Computed values

We ran r2SCAN on Ba2SrSbO6 (R-3) and found that its ΔHf is -2.47 eV atom⁻¹.
When La2YInO6 (P21/c, #14) is calculated with r2SCAN, the hole mass 6° off the a-axis is 1.6 m_e, the hole effective mass along the b axis is 1.7 m_e and the mh at 6° to the (001) plane normal is 2.3 m_e.
We ran HSE06 on CdHgZn4O6 (P3m1) and found that its average volume per atom is 13.6 Å³ per atom.
We ran r2SCAN on Sr4IrAu (P4/mmm, #123) and found that its principal EFG component Vzz at the Sr site is -1.67 ×10²¹ V/m², its quadrupole asymmetry parameter for strontium is 0.84, its absolute value of eQV_zz/h at the strontium nucleus is 12.3 MHz and its Sr NQR frequency ν_NQR (highest line) is 1.94 MHz.
When a vacancy on the Nb sublattice (VNb) in AgNb3O8 (Ibam, #72) (Wyckoff position 8j (0.25, 0.23, 0)) is calculated with r2SCAN with HSE06 band edges, the (2−/3−) defect level above the top of the valence band is 1.38 eV, the (2−/3−) defect level below the bottom of the conduction band is 1.66 eV, the (3−/5−) defect level above the top of the valence band is 1.56 eV and the (3−/5−) defect level below the bottom of the conduction band is 1.48 eV.
We ran r2SCAN+rVV10 on amorphous Sb39Ge8Te53 (remark: a learned potential made the glass) and found that its harmonic specific heat at 100 K is 0.173 J/g·K, its harmonic specific heat at 150 K is 0.190 J/g·K, its harmonic specific heat at 200 K is 0.197 J/g·K, its harmonic specific heat at 250 K is 0.200 J/g·K, its harmonic specific heat at room temperature is 0.202 J/g·K and its harmonic specific heat at 400 K is 0.204 J/g·K.
We ran r2SCAN with HSE06 band edges on a native Pt interstitial (Pt_{i}) in tetragonal platinum(II) sulfide (remark: further charges may be stable) and found that its unpaired-electron count n_unp at a net charge of +2 is 0.00, its unpaired-electron count n_unp at a net charge of +1 is 1 and its unpaired-electron count n_unp at a net charge of 0 is 0.00.
We ran r2SCAN on Ti7Rh(100) (Immm, #71) (slab thickness = 6.1 Å) and found that its DOS within ~0.2 eV of EF is 1.450 states/eV per atom.
We ran r2SCAN on lithium magnesium germanate (Pmn21, #31) (at T = 300 K) and found that its cutoff frequency for 50% of the phonon heat transport in 100 nm grains is 116 cm-1 and its cutoff frequency for 90% of the phonon heat transport in 100 nm grains is 311 cm-1.
When WCrRuPt (Pmmm, #47) is calculated with r2SCAN, the reflectivity (450 nm) is 60 %, the reflectivity (550 nm) is 63 %, the reflectivity (633 nm) is 65 % and the reflectivity (650 nm) is 65 %.
When Hf3NbRh2 (P4/mmm, #123) is calculated with r2SCAN, the average Bader charge of Hf is 1.25 e, the average Bader charge of Nb is -0.54 e and the average Bader charge of Rh is -1.61 e.
We ran r2SCAN on IrPt2B2 (C2/m, #12) and found that its absorption cross section per particle volume (C_abs/V) for a small sphere immersed in water, 400 to 700 nm is 14 μm²/μm³ and its absorption cross section per particle volume (C_abs/V) for a small sphere immersed in water, 700 to 1350 nm is 4.8 μm²/μm³.
When SrYCuSe3 (Pnma, #62) is calculated with r2SCAN shifted to the HSE06 gap, the calculated onset–gap separation (E_onset − E_gap) is 0.66 eV, the direct absorption onset at α = 10 μm⁻¹ is 3.54 eV, the direct-transition absorption coefficient α(589 nm) is 0.0083 per μm and the ideal PCE at 0.5 μm absorber thickness (direct transitions only) is 9.7 %.
We ran r2SCAN on MoSb2Se (P21/c, #14) and found that its closest Mo–Se contact distance is 2.49 angstrom, its closest Mo–Sb contact distance is 2.83 angstrom and its first-neighbor distance r(Sb–Sb) is 2.87 angstrom.
We ran HSE06 on a vacancy on the Be sublattice (VBe) in Be2Ge2AsP3 (C2, #5) and found that its (2+/+) defect level above the top of the valence band is 0.30 eV and its (2+/+) defect level below the bottom of the conduction band is 1.19 eV.
We ran r2SCAN with HSE06 band edges on a F antisite on the O site (FO) in CsSi(P2O7)F (P21, #4) (Wyckoff site 2a, (x, y, z) = (0.3, 0.39, 0.41), atomic chemical potentials minimizing the defect formation energy) and found that its defect formation energy at mid-gap is 1.00 eV.